When CoF3 (hexagonal, R-3c) is measured, the density is 3.88 g/cm³. We ran r²SCAN+U on tetragonal CoF₃ (space group P4/mbm, tetragonal) and found that its distance to the convex hull is 18 meV/atom and its density is 3.48 g/cc.
When triclinic PbIrCl₆ (space group P1̄, triclinic) is calculated with r²SCAN+rVV10, the distance to the convex hull is 0.0 meV/atom, the cohesion energy is 3.30 eV per atom, the density is 5.11 g/cc and the formation enthalpy with spin-orbit coupling is -0.957 eV per atom.
We ran r²SCAN+U on orthorhombic ZnMn₁₁O₁₆ (space group C222, orthorhombic) and found that its distance to the convex hull is 0.0 meV/atom and its density is 4.90 g/cc.
We ran r²SCAN+rVV10 on C6H4O2NBr (space group P-1) and found that its distance to the convex hull is 504 meV/atom, its cohesion energy is 4.88 eV per atom and its density is 2.12 g/cc.
When monoclinic Na₄Pt₃RhO₈ (space group C2/m, monoclinic) is calculated with r2SCAN, the distance to the convex hull is 78 meV/atom, the cohesion energy is 4.23 eV per atom, the density is 7.77 g/cc, the formation enthalpy with spin-orbit coupling is -1.137 eV per atom and the atomisation energy per atom including spin-orbit effects is 4.12 eV per atom.
When rhombohedral Li₂MgSnCl₆ (space group R3, rhombohedral) is calculated with r2SCAN, the distance to the convex hull is 45 meV/atom, the cohesion energy is 3.37 eV per atom, the density is 2.74 g/cc and the formation enthalpy with spin-orbit coupling is -1.775 eV per atom.
We ran r2SCAN on Ca3CrN3 (space group Cmcm) and found that its distance to the convex hull is 0.0 meV/atom, its cohesion energy is 4.53 eV per atom and its density is 3.30 g/cc.
When triclinic C₈H₁₆Ba₂O₁₄ (space group P1̄, triclinic) is calculated with r²SCAN+rVV10, the distance to the convex hull is 88 meV/atom, the cohesion energy is 4.76 eV per atom and the density is 2.63 g/cc.
We ran r²SCAN+U on rhombohedral La₂CoCrO₆ (space group R3̄, rhombohedral) and found that its distance to the convex hull is 0.0 meV/atom and its density is 7.04 g/cc.
When monoclinic Ca₄HgBr₈ (space group C2/m, monoclinic) is calculated with r²SCAN+rVV10, the distance to the convex hull is 37 meV/atom, the cohesion energy is 3.74 eV per atom, the density is 3.81 g/cc and the formation enthalpy with spin-orbit coupling is -2.074 eV per atom.
When monoclinic C₄H₁₄N₂O₆S₂Zn (space group C2/c, monoclinic) is calculated with r²SCAN+rVV10, the distance to the convex hull is 144 meV/atom, the cohesion energy is 4.03 eV per atom and the density is 1.86 g/cc.
When rhombohedral ordered GeTe₀.₂₅Se₀.₇₅ (space group R3m, rhombohedral) is calculated with r²SCAN+rVV10, the distance to the convex hull is 65 meV/atom, the cohesion energy is 3.49 eV per atom, the density is 5.56 g/cc and the formation enthalpy with spin-orbit coupling is -0.131 eV per atom.
When monoclinic LaMoN₃ (space group C2/c, monoclinic) is calculated with r2SCAN, the distance to the convex hull is 0.0 meV/atom, the cohesion energy is 5.89 eV per atom and the density is 5.63 g/cc.
When Cs3Cd(NO3)I4 (space group Pnma) is calculated with r²SCAN+rVV10, the distance to the convex hull is 0.0 meV/atom, the cohesion energy is 3.17 eV per atom, the density is 4.31 g/cc and the formation enthalpy with spin-orbit coupling is -1.261 eV per atom.
We ran r2SCAN on monoclinic PbHF₃ (space group P2₁/m, monoclinic) and found that its distance to the convex hull is 0.0 meV/atom, its cohesion energy is 3.78 eV per atom, its density is 7.04 g/cc and its formation enthalpy with spin-orbit coupling is -2.147 eV per atom.
As measured, SrSnO3 (perovskite, Pnma) has a density of 6.434 g/cm³ (from unit-cell volume). When orthorhombic SrSnO₃ (space group Cmcm, orthorhombic) is calculated with r2SCAN, the distance to the convex hull is 68 meV/atom, the cohesion energy is 5.13 eV per atom, the density is 6.38 g/cc and the formation enthalpy with spin-orbit coupling is -2.409 eV per atom.
We ran r2SCAN on triclinic ZnTaO₃ (space group P1̄, triclinic) and found that its distance to the convex hull is 122 meV/atom, its cohesion energy is 5.98 eV per atom, its density is 7.14 g/cc and its formation enthalpy with spin-orbit coupling is -2.389 eV per atom.
When monoclinic RbKMnCl₄ (space group P2₁/m, monoclinic) is calculated with r²SCAN+U+rVV10, the distance to the convex hull is 47 meV/atom and the density is 2.54 g/cc.
We ran r2SCAN on monoclinic Na₂MnNp₂S₆ (space group C2/m, monoclinic) and found that its distance to the convex hull is 41 meV/atom, its cohesion energy is 4.52 eV per atom, its density is 4.80 g/cc and its formation enthalpy with spin-orbit coupling is -1.626 eV per atom.
When Na4SnS4 (P-421c) is measured, the density is 2.637 g/cm³ (tetragonal, calculated from the measured cell, X-ray). We ran r2SCAN on Na4SnS4 (space group P-421c) and found that its distance to the convex hull is 0.0 meV/atom, its cohesion energy is 3.30 eV per atom, its density is 2.64 g/cc and its formation enthalpy with spin-orbit coupling is -1.149 eV per atom.
As measured, Zn4P6N12Se (I-43m) has a density of 4.12 g/cm³ (cubic, calculated from X-ray cell). We ran r2SCAN on cubic Zn₄P₆N₁₂Se (space group I4̄3m, cubic) and found that its distance to the convex hull is 0.0 meV/atom, its cohesion energy is 4.43 eV per atom and its density is 4.14 g/cc.
We ran r²SCAN+U+rVV10 on monoclinic ordered CuI₀.₅Cl₁.₅ (space group Pm, monoclinic) and found that its distance to the convex hull is 36 meV/atom, its density is 4.15 g/cc and its formation enthalpy with spin-orbit coupling is -0.593 eV per atom.
When triclinic Cu₂NiTi₃(PO₄)₆ (space group P1, triclinic) is calculated with r²SCAN+U, the distance to the convex hull is 43 meV/atom and the density is 3.46 g/cc.
When orthorhombic NaLa₂PaN₄ (space group Fmm2, orthorhombic) is calculated with r2SCAN, the distance to the convex hull is 48 meV/atom, the cohesion energy is 5.74 eV per atom, the density is 7.17 g/cc and the formation enthalpy with spin-orbit coupling is -1.445 eV per atom.
We ran r²SCAN+rVV10 on KCaNpCl6 (space group P-31c) and found that its distance to the convex hull is 62 meV/atom, its cohesion energy is 4.30 eV per atom, its density is 3.10 g/cc and its formation enthalpy with spin-orbit coupling is -2.496 eV per atom.
When triclinic C₁₆H₂₈Cl₂F₆P₂Pd (space group P1̄, triclinic) is calculated with r²SCAN+rVV10, the distance to the convex hull is 191 meV/atom, the cohesion energy is 4.18 eV per atom and the density is 1.77 g/cc.
We ran r²SCAN+rVV10 on C8H4ClN2OTl (space group P21/c) and found that its distance to the convex hull is 450 meV/atom, its cohesion energy is 5.09 eV per atom, its density is 3.05 g/cc and its formation enthalpy with spin-orbit coupling is 0.046 eV per atom.
When rhombohedral Y₃Ag₃HfSe₈ (space group R3̄m, rhombohedral) is calculated with r²SCAN+rVV10, the distance to the convex hull is 50 meV/atom, the cohesion energy is 4.79 eV per atom, the density is 6.24 g/cc and the formation enthalpy with spin-orbit coupling is -1.401 eV per atom.
When SrMnZrN3 (space group P21/m) is calculated with r2SCAN, the distance to the convex hull is 86 meV/atom, the cohesion energy is 5.34 eV per atom and the density is 4.95 g/cc.
We ran r2SCAN on trigonal Rb₂NaRhH₆ (space group P3̄m1, trigonal) and found that its distance to the convex hull is 0.0 meV/atom, its cohesion energy is 2.61 eV per atom and its density is 2.82 g/cc.
When triclinic C₃₀H₂₄CoN₄O₁₄ (space group P1̄, triclinic) is calculated with r²SCAN+rVV10, the distance to the convex hull is 290 meV/atom, the cohesion energy is 5.14 eV per atom and the density is 1.78 g/cc.
When rhombohedral Sr₃Th₃PuN₈ (space group R3̄m, rhombohedral) is calculated with r2SCAN, the distance to the convex hull is 73 meV/atom, the cohesion energy is 5.71 eV per atom, the density is 7.84 g/cc and the formation enthalpy with spin-orbit coupling is -1.422 eV per atom.